Simulation summary

Calculations on Er5Ir4Si10 in P4/mbm with r2SCAN yield an erbium 5d density of states at the Fermi energy per eV per erbium atom of 0.45, an iridium 5d density of states at the Fermi energy per eV per iridium atom of 0.32 and a silicon 3p density of states at the Fermi energy per eV per silicon atom of 0.23.

Calculations on Sc9MgHf2 in P4/mmm with r2SCAN yield a scandium 3d density of states at the Fermi energy per eV per scandium atom of 0.84 and a hafnium 5d density of states at the Fermi energy per eV per hafnium atom of 1.20.

Calculations on NbPTa in Pnma with r2SCAN yield a tantalum 5d density of states at the Fermi energy per eV per tantalum atom of 0.54, a niobium 4d density of states at the Fermi energy per eV per niobium atom of 0.75 and a phosphorus 3p density of states at the Fermi energy per eV per phosphorus atom of 0.089.

Calculations on Ba6P2I3Cl in C2/m with r2SCAN+rVV10 yield a barium 5d density of states at the Fermi energy per eV per barium atom of 0.74, a phosphorus 3p density of states at the Fermi energy per eV per phosphorus atom of 0.048, an iodine 5p density of states at the Fermi energy per eV per iodine atom of 0.032 and a chlorine 3p density of states at the Fermi energy per eV per chlorine atom of 0.017.

Calculations on Ba4InMg3 in P4/mmm with r2SCAN yield a barium 5d density of states at the Fermi energy per eV per barium atom of 0.90, an indium 5s density of states at the Fermi energy per eV per indium atom of 0.039 and an indium 5p density of states at the Fermi energy per eV per indium atom of 0.92.

Calculations on Nb2NiP in P21/m with r2SCAN yield a niobium 4d density of states at the Fermi energy per eV per niobium atom of 0.68, a nickel 3d density of states at the Fermi energy per eV per nickel atom of 0.58 and a phosphorus 3p density of states at the Fermi energy per eV per phosphorus atom of 0.063.

With r2SCAN, we obtain for Fe2MoNi in I-4m2 a molybdenum 4d density of states at the Fermi energy per eV per molybdenum atom of 0.78, an iron 3d density of states at the Fermi energy per eV per iron atom of 0.51 and a nickel 3d density of states at the Fermi energy per eV per nickel atom of 0.32.

Calculations on FeNi3B2 in Fmm2 with r2SCAN yield an iron 3d density of states at the Fermi energy per eV per iron atom of 1.15, a nickel 3d density of states at the Fermi energy per eV per nickel atom of 0.62 and a boron 2p density of states at the Fermi energy per eV per boron atom of 0.18.

With r2SCAN, we obtain for Ca2Ge3Pt4V in P-4m2 a calcium 3d density of states at the Fermi energy per eV per calcium atom of 0.25, a vanadium 3d density of states at the Fermi energy per eV per vanadium atom of 1.02, a platinum 5d density of states at the Fermi energy per eV per platinum atom of 0.37, a germanium 4s density of states at the Fermi energy per eV per germanium atom of 0.028 and a germanium 4p density of states at the Fermi energy per eV per germanium atom of 0.40.

With r2SCAN, we obtain for Nd2BiO2 in I4/mmm a neodymium 5d density of states at the Fermi energy per eV per neodymium atom of 0.060, a bismuth 6s density of states at the Fermi energy per eV per bismuth atom of 0.013, a bismuth 6p density of states at the Fermi energy per eV per bismuth atom of 0.50 and an oxygen 2p density of states at the Fermi energy per eV per oxygen atom of 0.014.

Calculations on IrPdAs in P4/nmm with r2SCAN yield an iridium 5d density of states at the Fermi energy per eV per iridium atom of 0.11, a palladium 4d density of states at the Fermi energy per eV per palladium atom of 0.13, an arsenic 4s density of states at the Fermi energy per eV per arsenic atom of 0.020 and an arsenic 4p density of states at the Fermi energy per eV per arsenic atom of 0.089.

Calculations on NdNi2B2C in I4/mmm with r2SCAN yield a neodymium 5d density of states at the Fermi energy per eV per neodymium atom of 0.43, a nickel 3d density of states at the Fermi energy per eV per nickel atom of 0.56, a boron 2p density of states at the Fermi energy per eV per boron atom of 0.18 and a carbon 2p density of states at the Fermi energy per eV per carbon atom of 0.064.

With r2SCAN, we obtain for AlCoNb in Amm2 a niobium 4d density of states at the Fermi energy per eV per niobium atom of 0.91, a cobalt 3d density of states at the Fermi energy per eV per cobalt atom of 1.08 and an aluminum 3p density of states at the Fermi energy per eV per aluminum atom of 0.19.

Calculations on HfNiCu in I4mm with r2SCAN yield a hafnium 5d density of states at the Fermi energy per eV per hafnium atom of 0.46, a nickel 3d density of states at the Fermi energy per eV per nickel atom of 0.29 and a copper 3d density of states at the Fermi energy per eV per copper atom of 0.037.

Calculations on AlGe5La12 in Immm with r2SCAN yield a lanthanum 5d density of states at the Fermi energy per eV per lanthanum atom of 0.85, a lanthanum 4f density of states at the Fermi energy per eV per lanthanum atom of 0.076, an aluminum 3p density of states at the Fermi energy per eV per aluminum atom of 0.19, a germanium 4s density of states at the Fermi energy per eV per germanium atom of 0.011 and a germanium 4p density of states at the Fermi energy per eV per germanium atom of 0.16.

With r2SCAN, we obtain for B4MgRh4 in P42/nmc a rhodium 4d density of states at the Fermi energy per eV per rhodium atom of 0.35 and a boron 2p density of states at the Fermi energy per eV per boron atom of 0.15.

With r2SCAN, we obtain for Au5Cu4V in P4/mmm a vanadium 3d density of states at the Fermi energy per eV per vanadium atom of 1.09, a copper 3d density of states at the Fermi energy per eV per copper atom of 0.095 and a gold 5d density of states at the Fermi energy per eV per gold atom of 0.097.

Calculations on Co2Ga5Ti in I4/mmm with r2SCAN yield a titanium 3d density of states at the Fermi energy per eV per titanium atom of 1.23, a cobalt 3d density of states at the Fermi energy per eV per cobalt atom of 0.84, a gallium 4s density of states at the Fermi energy per eV per gallium atom of 0.015 and a gallium 4p density of states at the Fermi energy per eV per gallium atom of 0.13.

Calculations on CaPdZnAl in R3m with r2SCAN yield a calcium 3d density of states at the Fermi energy per eV per calcium atom of 0.36, a palladium 4d density of states at the Fermi energy per eV per palladium atom of 0.19, a zinc 3d density of states at the Fermi energy per eV per zinc atom of 0.010 and an aluminum 3p density of states at the Fermi energy per eV per aluminum atom of 0.71.

Calculations on B2IrN2RhY2 in P-4m2 with r2SCAN yield an yttrium 4d density of states at the Fermi energy per eV per yttrium atom of 0.18, a rhodium 4d density of states at the Fermi energy per eV per rhodium atom of 0.36, an iridium 5d density of states at the Fermi energy per eV per iridium atom of 0.32, a boron 2p density of states at the Fermi energy per eV per boron atom of 0.094 and a nitrogen 2p density of states at the Fermi energy per eV per nitrogen atom of 0.041.

With r2SCAN, we obtain for Ni4Ir3Zn in C2/m a nickel 3d density of states at the Fermi energy per eV per nickel atom of 0.95, an iridium 5d density of states at the Fermi energy per eV per iridium atom of 0.88 and a zinc 3d density of states at the Fermi energy per eV per zinc atom of 0.017.

With r2SCAN, we obtain for FeRh2 in P-3m1 an iron 3d density of states at the Fermi energy per eV per iron atom of 0.71 and a rhodium 4d density of states at the Fermi energy per eV per rhodium atom of 1.20.

Calculations on BaGaRh in P4/nmm with r2SCAN+rVV10 yield a barium 5d density of states at the Fermi energy per eV per barium atom of 0.22, a rhodium 4d density of states at the Fermi energy per eV per rhodium atom of 0.11, a gallium 4s density of states at the Fermi energy per eV per gallium atom of 0.007 and a gallium 4p density of states at the Fermi energy per eV per gallium atom of 0.13.

With r2SCAN, we obtain for In2MgSr in Cmcm a strontium 4d density of states at the Fermi energy per eV per strontium atom of 0.47, an indium 5s density of states at the Fermi energy per eV per indium atom of 0.070 and an indium 5p density of states at the Fermi energy per eV per indium atom of 0.42.

With r2SCAN, we obtain for Mg8Ni2Ir in C2/m a nickel 3d density of states at the Fermi energy per eV per nickel atom of 0.44 and an iridium 5d density of states at the Fermi energy per eV per iridium atom of 0.46.

Calculations on CrRuV in Amm2 with r2SCAN yield a vanadium 3d density of states at the Fermi energy per eV per vanadium atom of 0.69, a chromium 3d density of states at the Fermi energy per eV per chromium atom of 0.60 and a ruthenium 4d density of states at the Fermi energy per eV per ruthenium atom of 0.54.

Calculations on La2Ge2Bi in Cmmm with r2SCAN+rVV10 yield a lanthanum 5d density of states at the Fermi energy per eV per lanthanum atom of 0.42, a lanthanum 4f density of states at the Fermi energy per eV per lanthanum atom of 0.094, a germanium 4s density of states at the Fermi energy per eV per germanium atom of 0.055, a germanium 4p density of states at the Fermi energy per eV per germanium atom of 0.18, a bismuth 6s density of states at the Fermi energy per eV per bismuth atom of 0.012 and a bismuth 6p density of states at the Fermi energy per eV per bismuth atom of 0.29.

With r2SCAN, we obtain for SrPd6Bi4 in P-6m2 a strontium 4d density of states at the Fermi energy per eV per strontium atom of 0.38, a palladium 4d density of states at the Fermi energy per eV per palladium atom of 0.29, a bismuth 6s density of states at the Fermi energy per eV per bismuth atom of 0.063 and a bismuth 6p density of states at the Fermi energy per eV per bismuth atom of 0.50.

Calculations on Ni7V5 in C2/m with r2SCAN yield a vanadium 3d density of states at the Fermi energy per eV per vanadium atom of 0.96 and a nickel 3d density of states at the Fermi energy per eV per nickel atom of 0.55.

With r2SCAN, we obtain for BaBiC2O6 in C2/c a barium 5d density of states at the Fermi energy per eV per barium atom of 0.001, a bismuth 6s density of states at the Fermi energy per eV per bismuth atom of 0.007, a bismuth 6p density of states at the Fermi energy per eV per bismuth atom of 0.16, a carbon 2p density of states at the Fermi energy per eV per carbon atom of 0.001 and an oxygen 2p density of states at the Fermi energy per eV per oxygen atom of 0.003.

Calculations on PdInSn3 in C2/m with r2SCAN yield a palladium 4d density of states at the Fermi energy per eV per palladium atom of 0.13, an indium 5s density of states at the Fermi energy per eV per indium atom of 0.076, an indium 5p density of states at the Fermi energy per eV per indium atom of 0.17, a tin 5s density of states at the Fermi energy per eV per tin atom of 0.078 and a tin 5p density of states at the Fermi energy per eV per tin atom of 0.27.

With r2SCAN, we obtain for Ni3CuZn4 in I4/mmm a nickel 3d density of states at the Fermi energy per eV per nickel atom of 0.34, a copper 3d density of states at the Fermi energy per eV per copper atom of 0.082 and a zinc 3d density of states at the Fermi energy per eV per zinc atom of 0.009.